Simulation summary

- CuMoSbO6 (P42nm): HSE sizes of the largest moments within atomic spheres (Cu) 0.77 μB, sizes of the largest moments within atomic spheres (Mo) 0.51 μB
- RbTl<sub>2</sub>CuCl<sub>5</sub> (I4/mcm): HSE sizes of the largest moments within atomic spheres (Cu) 0.41 μB